First-principles data

Compound  Space group  Theory  Result
LaYNi2O7  Imma  r2SCAN+U  unit cell volume 501.6 Å³; number of atoms in the cell 44
tin dioxide  C2/m, no. 12  DFT-r2SCAN  unit cell volume (30 atoms) 374.7 Å³
Pd2HfGa  Fm-3m  DFT-r2SCAN  unit cell volume 259.2 Å³; number of formula units Z 4
NiCuIn4  I422, no. 97  DFT-r2SCAN  unit cell volume 226.0 Å³; number of formula units Z 2
U3Rh3Ga8  Imm2, no. 44  DFT-r2SCAN  unit cell volume (Z = 2) 502.9 Å³
NiAg2Cu2Al5  Cm, no. 8  PET-OMat-S (machine-learned potential)  unit cell volume (Z = 2) 304.8 Å³
Ti6AuC4  Cmcm, no. 63  DFT-r2SCAN  unit cell volume (Z = 4) 535.9 Å³
MgInIO6  P42nm, no. 102  r2SCAN+rVV10  unit cell volume (Z = 2) 207.4 Å³
W3Ta4  R-3m  PET-OMat-S (machine-learned potential)  unit cell volume (hexagonal axes) 373.9 Å³; number of formula units Z 3; volume per atom 17.81 Å³
TiNbN2  P-6m2  MACE-MPA-0 (machine-learned potential)  unit cell volume 40.64 Å³; number of formula units Z 1; volume per atom 10.16 Å³
zincblende copper(I) chloride  -  B3LYP  unit cell volume 170.6 Å³; number of formula units Z 4; volume per atom 21.32 Å³
Ag2BiZn2GaTe2O12  I41/acd  DFT-r2SCAN  unit cell volume (160 atoms) 2048 Å³